DFT results

In2Ga2AlP5 [R3m] was studied in DFT-r2SCAN, where its volume of the unit cell (hexagonal axes) equals 673.0 Å³, its number of atoms in the cell equals 30 and its volume per atom equals 22.43 Å³.
cubic V2RbFrF6 [No. 225] was studied in r2SCAN+U, where its volume of the unit cell equals 621.6 Å³, its number of atoms in the cell equals 40 and its volume per atom equals 15.54 Å³.
triclinic Al7BeMgLi3Sb4Te8 [No. 1] was studied in r2SCAN+rVV10, where its volume of the unit cell equals 698.6 Å³ and its number of formula units Z equals 1.
monoclinic MoAu4O4 [No. 14] was studied in DFT-r2SCAN, where its volume of the unit cell equals 1054 Å³ and its number of atoms in the cell equals 72.
Within DFT-r2SCAN, rhombohedral Cu2NiFe [No. 160] is found to have a volume of the unit cell (hexagonal axes) of 136.1 Å³ and a number of atoms in the cell of 12.
alpha-silver metavanadate [No. 15] was studied in r2SCAN+rVV10, where its volume of the unit cell (Z = 8) equals 556.0 Å³.
TiMo [P4/nmm] was studied in PET-OMat-S (machine-learned potential), where its volume of the unit cell equals 65.02 Å³ and its number of atoms in the cell equals 4.
monoclinic FeCuCl6 [No. 10] was studied in r2SCAN+rVV10, where its volume of the unit cell (16 atoms) equals 358.9 Å³.
monoclinic CuPtCo2 [No. 10] was studied in SevenNet-l3i5 (machine-learned potential), where its volume of the unit cell (4 atoms) equals 50.02 Å³ and its volume per atom equals 12.50 Å³.
orthorhombic Ca2AsSb2 [No. 71] was studied in DFT-r2SCAN, where its volume of the unit cell (Z = 2) equals 272.5 Å³ and its volume per atom equals 27.25 Å³.
Within SevenNet-l3i5 (machine-learned potential), ZrSnO4 [I41/a] is found to have a volume of the unit cell of 286.6 Å³ and a number of formula units Z of 4.
Within DFT-r2SCAN, angelellite (Fe4O11As2) is found to have a volume of the unit cell (17 atoms) of 189.6 Å³.
tetragonal NiMnBa2O6 [No. 123] was studied in DFT-PBE, where its volume of the unit cell equals 124.4 Å³ and its number of atoms in the cell equals 10.
mu-Co6Nb7 was studied in DFT-r2SCAN, where its volume of the unit cell (hexagonal axes) equals 549.0 Å³ and its number of formula units Z equals 3.
Within SCAN, B2 AuMg is found to have a volume of the unit cell of 34.13 Å³ and a number of formula units Z of 1.
tetragonal Sn2HfSiO8 [No. 119] was studied in PET-OMat-S (machine-learned potential), where its volume of the unit cell (24 atoms) equals 295.1 Å³ and its volume per atom equals 12.30 Å³.
Within DFT-HSE06, monoclinic Ag2Ba3P4 [No. 12] is found to have a volume of the unit cell of 452.9 Å³ and a number of atoms in the cell of 18.
Within r2SCAN+rVV10, orthorhombic Bi4As2S3 [No. 62] is found to have a volume of the unit cell of 951.8 Å³, a number of atoms in the cell of 36 and a volume per atom of 26.44 Å³.
Within r2SCAN+U, orthorhombic HgCu16Sr7O24 [No. 25] is found to have a volume of the unit cell of 629.8 Å³ and a number of formula units Z of 1.
Within MS2, SmPd2Al3 [P6/mmm] is found to have a volume of the unit cell of 105.5 Å³ and a number of formula units Z of 1.
Within PET-OMat-S (machine-learned potential), tetragonal BeCuSe2 [No. 122] is found to have a volume of the unit cell (Z = 4) of 303.3 Å³ and a volume per atom of 18.95 Å³.
alunite (KAl3S2O14H6) was studied in HSEsol, where its volume of the unit cell (hexagonal axes, Z = 3) equals 714.5 Å³ and its volume per atom equals 9.160 Å³.
Within DFT-r2SCAN, ScPd6Tl [P4/mmm] is found to have a volume of the unit cell of 129.2 Å³ and a number of formula units Z of 1.
Within HSE06+D3, Nb2WO6(SeO4)2 [C2] is found to have a volume of the unit cell of 541.5 Å³, a number of atoms in the cell of 38 and a volume per atom of 14.25 Å³.
monoclinic Pb2Ge3HgTe6 [No. 12] was studied in DFT-r2SCAN, where its volume of the unit cell (Z = 2) equals 711.8 Å³.
Within r2SCAN+rVV10, monoclinic Zn2CdBeP8 [No. 5] is found to have a volume of the unit cell of 934.6 Å³ and a number of atoms in the cell of 48.
Within DFT-r2SCAN, trigonal Mg5HgS3Se3 [No. 156] is found to have a volume of the unit cell (Z = 1) of 300.0 Å³.
Within DFT-r2SCAN, tetragonal IrNi3La2Si4 [No. 115] is found to have a volume of the unit cell (Z = 1) of 164.1 Å³.
tetragonal PtRh2Hf3 [No. 123] was studied in SOGGA11, where its volume of the unit cell (Z = 1) equals 107.7 Å³.
Within DFT-r2SCAN, hexagonal InAuLu [No. 189] is found to have a volume of the unit cell of 196.0 Å³ and a number of formula units Z of 3.
NbMo2 [Cmmm] was studied in DFT-r2SCAN, where its volume of the unit cell (12 atoms) equals 195.9 Å³.
triclinic Ac4N7 [No. 2] was studied in DFT-r2SCAN, where its volume of the unit cell equals 188.1 Å³ and its number of formula units Z equals 1.